DFT results

We ran HSE on trigonal CaIr2O6 [P-31m, No. 162] and found that its largest principal hole effective mass is 6.9 m0, its hole density-of-states effective mass is 8.9 m0 and its Nv at room temperature is 6.6e+20 per cm³.